{"compound": "CrPS4", "space_group": "C2/m", "method": "HSE06", "calculated band gap [eV]": 0.71, "observed": "CrPS4 (C2): optical gap 2.0 eV (few-layer flake, direct-type Tauc plot, charge-transfer edge, differential reflectance Tauc plot)"}
{"compound": "CsCd(NO2)3", "space_group": "R3, rhombohedral", "method": "r²SCAN", "calculated band gap [eV]": 2.81}
{"compound": "KNaZnTe2", "space_group": "C2/c, monoclinic", "method": "HSE06", "calculated band gap [eV]": 2.67}
{"compound": "Ti3Nb2Ru5", "space_group": "P4/mmm, tetragonal", "method": "LDA", "calculated band gap [eV]": 0.00}
{"compound": "Ca2AlSi", "space_group": "Amm2, orthorhombic", "method": "HISS", "calculated band gap [eV]": 0.00}
{"compound": "MnOs2B2", "space_group": "P-3m1, trigonal", "method": "r²SCAN", "calculated band gap [eV]": 0.00}
{"compound": "CsLi2Cd2Cl7", "space_group": "I4/mmm", "method": "HSE06", "calculated band gap [eV]": 3.91}
{"compound": "Cu2GeTe3", "space_group": "Imm2", "system": "-2% biaxial strain in the (010) plane", "method": "r2SCAN+SOC", "calculated band gap [eV]": 0.00}